Calculated properties

DFT (r2SCAN) predicts that NbLaSr2O6 (No. 123) has a volume of the unit cell (Z = 1) of 161.2 Å³.
MACE-MPA-0 (machine-learned potential) gives body-centered cubic Ag a volume of the unit cell of 36.52 Å³, a number of atoms in the cell of 2 and a volume per atom of 18.26 Å³.
r2SCAN+D3(BJ) gives TeS2 (C2) a volume of the unit cell of 162.4 Å³ and a number of formula units Z of 2.
DFT (r2SCAN) predicts that SbRh3 (No. 221) has a volume of the unit cell of 60.51 Å³ and a number of formula units Z of 1.
DFT (PBE) gives Ni3Zr2Hf4 (No. 140) a volume of the unit cell of 654.5 Å³ and a number of atoms in the cell of 36.
DFT (r2SCAN) predicts that LiCdSeI (R3m) has a volume of the unit cell (hexagonal axes, 12 atoms) of 364.4 Å³.
rVV10 predicts that Mn3Pt (No. 221) (remark: not the ground state) has a volume of the unit cell of 49.37 Å³ and a number of formula units Z of 1.
PET-MAD-S 1.6 (machine-learned potential) predicts that gamma-PbCsI3 (No. 62) has a volume of the unit cell of 922.1 Å³ and a number of formula units Z of 4.
hybrid DFT (HSE06) gives ThCuTlSe3 (No. 63) a volume of the unit cell (Z = 4) of 673.9 Å³ and a volume per atom of 28.08 Å³.
DFT (r2SCAN) predicts that Al2In4AsSb5 (No. 156) has a volume of the unit cell of 385.1 Å³ and a number of atoms in the cell of 12.
SCAN+rVV10 predicts that B20 NiSi has a volume of the unit cell of 87.71 Å³ and a number of atoms in the cell of 8.
r2SCAN+rVV10 gives beta-PbO (Pbcm) a volume of the unit cell (8 atoms) of 153.8 Å³.